Computed values

Nd1 O1 Sb1 Zn1 [P4/nmm], at 300 K by r²SCAN → lattice thermal conductivity along the a axis 4.2 W m-1 K-1, κ_ph ∥ b 4.2 W m-1 K-1, phonon thermal conductivity parallel to c 2.0 W m-1 K-1